Formula & Symmetry & Functional & Result & measured \\
\hline
Sn$_{3}$Ca$_{2}$SrTe$_{6}$ & C2/m & r²SCAN+rVV10 & energy above hull 58 meV/atom; cohesive energy 3.72 eV/atom; density 5.37 g/cm³; formation energy with spin-orbit coupling -1.053 eV/atom & - \\
AuFe$_{2}$TlBr$_{8}$ & P$\bar{1}$ & r²SCAN+U+rVV10 & energy above hull 93 meV/atom; density 4.95 g/cm³; formation energy with spin-orbit coupling -0.543 eV/atom & - \\
Mn$_{3}$P$_{2}$O$_{8}$ & P2$_{1}$/c & r²SCAN+U & energy above hull 0.0 meV/atom; density 3.67 g/cm³ & Mn3P2O8 (phase not stated): density = 3.798 g/cm³ (X-ray cell) \\
PbVI4 & C2/m & r²SCAN+U+rVV10 & energy above hull 33 meV/atom; density 5.59 g/cm³; formation energy with spin-orbit coupling -0.667 eV/atom & - \\